GeMn9Si2 in P-3m1, #164 by PET-OMat-S (machine-learned potential) → unit cell volume 143.0 Å³, number of atoms in the cell 12, volume per atom 11.92 Å³
rock-salt silver fluoride by revPBE → unit cell volume 134.6 Å³, number of formula units Z 4
AuInS in Cmme, #67 by PBE (remark: doubtful: it relaxed to a cell whose proportions differ from the given one's by over 8%) → unit cell volume 377.0 Å³, number of formula units Z 4
AlCCoNi2 in P4/mmm, #123 by HSE06 → unit cell volume 52.20 Å³, number of formula units Z 1
In2Ni2O7 in Fd-3m, #227 by r2SCAN+U → unit cell volume 883.5 Å³, number of atoms in the cell 88
CsN18Sc2Si6W6 in C2/m, #12 by r2SCAN → unit cell volume 825.7 Å³, number of formula units Z 2
Al10MoNi in P312, #149 by PBE → unit cell volume 183.8 Å³, number of atoms in the cell 12
Sn5Si3 in P-43m by RPBE → unit cell volume 247.2 Å³, number of formula units Z 1
CaCl2CsI in I4/mcm, #140 by r2SCAN+rVV10 → unit cell volume 702.6 Å³, number of atoms in the cell 20
TiVCrAl in F-43m by r2SCAN+rVV10 → unit cell volume 237.3 Å³, number of formula units Z 4
Sc6SnGeS4 in C2/m by r2SCAN+D3(BJ)-ATM → unit cell volume (24 atoms) 460.5 Å³, volume per atom 19.19 Å³
Mg2Zn5STe6 in R3m by PET-OMat-S (machine-learned potential) → unit cell volume (hexagonal axes, Z = 3) 1239 Å³
Ca3Zn in P-6m2, #187 by PBEsol → unit cell volume (Z = 1) 136.3 Å³
AlB4N3P2 in R3m, #160 by r2SCAN → unit cell volume (hexagonal axes, Z = 3) 274.0 Å³
Rb2CdHgSb2 in P-6m2 by SCAN → unit cell volume 220.1 Å³, number of formula units Z 1
Cs3K2Cl5 in P4/mmm by PBE → unit cell volume 335.7 Å³, number of formula units Z 1
HfSSe in P2/m, #10 by PBE+D3(BJ) → unit cell volume 137.7 Å³, number of formula units Z 2
rutile GeO2 in P42/mnm by rev-vdW-DF2 → unit cell volume (6 atoms) 58.74 Å³
O8Pb2TeU in P21/c, #14 by r2SCAN+rVV10 → unit cell volume 351.8 Å³, number of formula units Z 2, volume per atom 14.66 Å³
CdZnSi2As4 in I-4 by r2SCAN+rVV10 → unit cell volume 359.2 Å³, number of atoms in the cell 16, volume per atom 22.45 Å³
gallium tantalate (GaTaO4) in I41md, #109 by MACE-MPA-0 (machine-learned potential) → unit cell volume (24 atoms) 269.5 Å³, volume per atom 11.23 Å³
silver indium telluride (AgInTe2) in P-4m2, #115 by MACE-MPA-0 (machine-learned potential) → unit cell volume 140.3 Å³, number of atoms in the cell 4
Fe7Li5O12 in C2, #5 by r2SCAN+U → unit cell volume (Z = 2) 435.8 Å³
Cu2ScAlO4 in C2/m by HSE06 → unit cell volume (Z = 2) 182.2 Å³, volume per atom 11.39 Å³